[r2SCAN] CsHP2O6 [P-1]: energy above the ground-state hull = 0.0 meV atom⁻¹, atomization energy per atom = 4.87 eV per atom, calculated density = 3.03 g/cc
[r2SCAN] Ca2RhZn [Amm2]: formation enthalpy = -0.4 eV per atom
[PBEsol] In2Te3 [I41md]: lowest q = 0 optical phonon frequency ν_opt (minus sign if imaginary) = 20.81 cm^-1
[r2SCAN] GdFe4Al8 [I4/mmm]: magnetic moment = 0.0 Bohr magnetons per atom